{"compound": "hexagonal Nb4AlC3(0001)/monoclinic Y2MoO6(010) interface", "method": "r²SCAN+rVV10", "shortest nearest-neighbour distance across the interface [angstrom]": 2.11, "interface dipole Δ [eV]": -0.24}
{"compound": "Ag2IrBr6", "space_group": "R-3", "method": "rVV10", "density of states within about 0.4 eV of the Fermi energy [states/eV per atom]": 0.797}
{"compound": "C13H13N3O6", "space_group": "P-1", "method": "r²SCAN+rVV10 shifted to the HSE06 gap", "zero-frequency electronic refractive index": 1.75, "high-frequency dielectric constant": 3.06, "optical constant n at 589 nm": 1.79, "zero-frequency electronic birefringence Δn(0)": 0.280, "birefringence value (Δn) at λ = 589 nm": 0.322, "V-number": 23}
{"compound": "NaMgSbCl6", "space_group": "P-31c", "method": "r²SCAN+rVV10", "energy above hull (E_hull) [meV atom⁻¹]": 27, "cohesive energy [eV/atom]": 3.20, "D_calc [g cm⁻³]": 2.80, "energy of formation including the spin-orbit interaction [eV/atom]": -1.677}
{"compound": "BaRh2Sn", "space_group": "R-3m", "method": "AM05", "lowest optical phonon frequency at Γ (imaginary shown as negative) [cm-1]": 57.40}
{"compound": "KMgBi", "space_group": "P4/nmm", "method": "r²SCAN+rVV10", "mean force-constant self-term for K [N/m]": 26, "mean force-constant self-term for Mg [N/m]": 60, "mean force-constant self-term for Bi [N/m]": 72}
{"compound": "SrNb4O6", "space_group": "P4/mmm", "method": "r²SCAN", "intermediate-to-maximum principal plasma frequency ratio": 1, "flat-surface absorptance averaged over the solar spectrum [%]": 55, "visible light transmittance of a film 10 nm thick [%]": 40, "plasmonic FOM (−Re ε/Im ε) at 633 nm": 0.00, "R at 633 nm [%]": 43, "variation of reflectance R with polarisation at 633 nm [points]": 17}
{"compound": "NiV2Te4", "space_group": "C2/m", "method": "r²SCAN", "magnitude of the V quadrupole coupling constant [MHz]": 2.07, "maximum vanadium nuclear quadrupole resonance (NQR) frequency [MHz]": 0.439}
{"compound": "Nd(NO3)3·6H2O", "space_group": "P-1", "method": "r²SCAN+rVV10", "average Bader charge of N [e]": 0.89, "average Bader charge of H [e]": 0.64, "average Bader charge of Nd [e]": 2.35, "average Bader charge of O [e]": -0.85}
{"compound": "orthorhombic Ni2Si(100)/body-centered cubic W(110) interface, lattice match 2", "method": "r²SCAN+rVV10", "interface separation energy [J/m²]": 4.80, "shortest nearest-neighbour distance across the interface [angstrom]": 2.35, "V_CPD [eV]": -0.393}
{"compound": "TiNbSb", "space_group": "I4mm", "method": "r²SCAN+SOC", "atomic volume [A^3/atom]": 18.6}
{"compound": "Y3Mg3PdGe2", "space_group": "P-62m", "method": "r²SCAN", "interband part of Im ε(ω) at a photon energy of 3 eV": 14, "interband part of Im ε(ω) at a photon energy of 5 eV": 6.9}
{"compound": "NaCd12In", "space_group": "Fm-3c", "method": "GGA-PBEsol", "compression modulus [GPa]": 50}
{"compound": "LaRh2B2", "space_group": "I4/mmm", "method": "r²SCAN", "elastic constant C11 [GPa]": 290, "elastic constant C12 [GPa]": 131, "elastic constant C13 [GPa]": 63.7, "elastic constant C33 [GPa]": 170, "elastic constant C44 [GPa]": 54.4, "elastic constant C66 [GPa]": 155}
{"compound": "Cs3TlU2Se6", "space_group": "C2/m", "method": "r²SCAN+rVV10", "ΔE_f [eV/atom]": -1.44}
{"compound": "K2TiO2S", "space_group": "Cmcm", "method": "r²SCAN+rVV10", "D_calc [g cm⁻³]": 2.83, "cohesive energy [eV/atom]": 4.99}